{"formula": "Ca4N2F", "sg": "P4/mmm", "xc": "DFT (r2SCAN)", "shear modulus [GPa]": 54, "Young's modulus of elasticity [GPa]": 129}
{"formula": "Ta₃RuRh₂", "sg": "P4/mmm", "xc": "DFT (r2SCAN)", "perceptual lightness L*": 79, "a* value": -1, "b* value": -1, "chroma C*": 1}
{"formula": "Sn₂SiO₆", "sg": "P2₁", "xc": "r²SCAN+rVV10", "calculated energy band gap [eV]": 2.2}
{"formula": "Ni₅₀B₂₈W₂₂ metallic glass", "xc": "DFT (r2SCAN)", "remark": "a learned potential made the glass", "material density [g cm⁻³]": 11.6}
{"formula": "Cu₂Ge₂PBi₃", "sg": "C2", "xc": "DFT (r2SCAN)", "N(E) within ~0.2 eV of EF [states/eV per atom]": 0.214}
{"formula": "Bi₂MoO₆", "sg": "Aea2", "case": "Sb replacing Bi (Sb_{Bi})", "xc": "the study of a defect in HSE06 (with r²SCAN's lattice and size correction)", "donor level below the CBM (HSE06) [eV]": 1.84, "ionisation energy of the defect's deepest level with respect to the nearer band edge (HSE06) [eV]": 1.55}
{"formula": "Li8SnO6", "sg": "R-3", "xc": "hybrid DFT (HSE06)", "calculated smallest direct gap [eV]": 6.03, "calculated fundamental gap including spin–orbit effects [eV]": 5.99, "D_calc [g cm⁻³]": 3.46, "ΔE vs. competing phases [meV atom⁻¹]": -18}
{"formula": "Ba₂GdAg₅Se₆", "sg": "C2/m", "xc": "hybrid DFT (HSE06)", "calculated smallest direct gap [eV]": 2.08}
{"formula": "Sb", "sg": "Im-3m", "case": "at 4 GPa", "xc": "r²SCAN+SOC", "N(E) within ~0.2 eV of EF [states/eV per atom]": 0.560, "average band velocity magnitude at EF [10⁵ m/s]": 15.22}
{"formula": "InBr₂F", "sg": "Immm", "xc": "r²SCAN+rVV10", "indium electric field gradient (Vzz) [×10²¹ V/m²]": -0.76, "electric field gradient asymmetry η at the indium nucleus": 0.38, "magnitude of CQ(In) [MHz]": 14.2, "highest pure quadrupole resonance frequency of indium [MHz]": 2.35, "bromine electric field gradient (Vzz) [×10²¹ V/m²]": -29.0, "electric field gradient asymmetry η at the bromine nucleus": 0.33}
{"formula": "ZrSnSi₂O₈", "sg": "I-4", "case": "+3% biaxial strain in the (001) plane", "xc": "DFT (PBEsol)", "energy at which optical absorption first reaches 10 per micrometre [eV]": 3.365, "reflectance at 589 nm [%]": 15.43, "real part of the complex refractive index at 589 nm": 2.294, "k at 589 nm": 0.000, "real part of the complex refractive index at 193 nm": 2.600, "k at 193 nm": 0.768}
{"formula": "tantalum(V) oxide", "sg": "Pbam", "case": "negative charge carriers (e⁻)", "xc": "r²SCAN with spin–orbit coupling", "maximum power factor per unit relaxation time (PF/τ) for Seebeck magnitudes ≥ 100 μV/K at 300 K [×10¹⁰ W/(m K² s)]": 7.0}
{"formula": "Li₂AuSn", "sg": "F-43m", "xc": "DFT (r2SCAN)", "shear modulus [GPa]": 27.9, "Young's modulus of elasticity [GPa]": 73.3, "Poisson's coefficient ν": 0.31, "D_calc [g cm⁻³]": 8.05, "incompressibility K [GPa]": 65.0, "universal elastic anisotropy index": 3.6}
{"formula": "C₅H₆N₂O₅", "sg": "P-1", "xc": "r²SCAN+rVV10", "stiffness coefficient c24 [GPa]": -14.2, "stiffness coefficient c25 [GPa]": 10.7, "stiffness coefficient c26 [GPa]": -12.1, "stiffness coefficient c34 [GPa]": -21.3, "stiffness coefficient c35 [GPa]": -4.6, "stiffness coefficient c36 [GPa]": -9.4}
{"formula": "Ba₂PdO₃", "sg": "Immm", "xc": "DFT (r2SCAN)", "dν/dP of the highest-wavenumber mode [cm-1/GPa]": 11.4, "−∂ln ν/∂ln V for the topmost phonon mode": 2.15, "minimum mode Grüneisen parameter for frequencies at or above 50 cm-1": 1.01, "incompressibility [GPa]": 95}
{"formula": "InGa₂AlP₄", "sg": "R3m", "xc": "DFT (r2SCAN)", "volume per atom [Å³/atom]": 22}
{"formula": "alpha′H-C2S", "xc": "DFT (r2SCAN)", "stiffness coefficient c44 [GPa]": 35.0, "stiffness coefficient c55 [GPa]": 58.9, "stiffness coefficient c66 [GPa]": 47.4}
{"formula": "Sr2Rh7P6", "sg": "P-421m", "xc": "DFT (r2SCAN)", "perceptual lightness L*": 77, "a* value": -2, "b* value": 2, "chroma C*": 3}
{"formula": "LiTlReCl6", "sg": "P-31c", "xc": "r²SCAN+rVV10", "nearest-neighbour bond length d(Re–Cl) [angstrom]": 2.36, "nearest-neighbour bond length d(Li–Cl) [angstrom]": 2.53, "nearest-neighbour bond length d(Tl–Cl) [angstrom]": 3.13}
{"formula": "Ba₃Pt₄In₂Ga₂", "sg": "P-3m1", "xc": "DFT (r2SCAN)", "indium electric field gradient (Vzz) [×10²¹ V/m²]": 5.22, "electric field gradient asymmetry η at the indium nucleus": 0.00, "magnitude of CQ(In) [MHz]": 97.4, "highest pure quadrupole resonance frequency of indium [MHz]": 16.2, "gallium electric field gradient (Vzz) [×10²¹ V/m²]": 13.1, "electric field gradient asymmetry η at the gallium nucleus": 0.00}
{"formula": "AgMg₂InS₄", "sg": "I-42m", "case": "Sr replacing Ag (Sr_{Ag}), in the growth that favours it most", "xc": "r²SCAN with HSE06 band edges", "remark": "further charges may be stable", "energy of defect formation with the Fermi level at the gap centre [eV]": 1.17}
{"formula": "NiSbF₅", "sg": "P-1", "xc": "hybrid DFT (HSE06)", "calculated energy band gap [eV]": 5.4}
{"formula": "LuNb6Cl18", "sg": "R-3", "xc": "r²SCAN+rVV10 shifted to the HSE06 gap", "linear absorption coefficient (direct transitions, 589 nm) [per μm]": 2.9}
{"formula": "CeFe3CoGe", "sg": "P3m1", "xc": "r²SCAN+rVV10", "volume per atom [Å³/atom]": 15}